Simulation summary

RbInH3 in Pm-3m by DFT-PBEsol -> cell volume (5 atoms) 76.50 Å³, volume per atom 15.30 Å³
PbZnTe2 in P-4m2 by DFT-r2SCAN -> unit-cell volume 293.9 Å³, number of formula units Z 2
BaTaAg in P63/mmc by DFT-r2SCAN -> unit cell volume 189.5 Å³, number of formula units Z 2
SrAgSb in P4/nmm by r²SCAN+rVV10 -> unit cell volume 166.6 Å³, number of formula units Z 2, volume per atom 27.76 Å³
HgSn2 in Fm-3m by DFT-PBE -> volume of the unit cell 365.5 Å³, number of formula units Z 4
Ti3Ru3Ir2RhAl3 in Imm2 by DFT-PBEsol -> unit-cell volume (Z = 2) 329.2 Å³
BaAl4 in I4/mmm by DFT-r2SCAN -> unit cell volume 236.4 Å³, number of formula units Z 2, volume per atom 23.64 Å³
InAlO3 in Cc by DFT-PBEsol -> cell volume (Z = 4) 301.0 Å³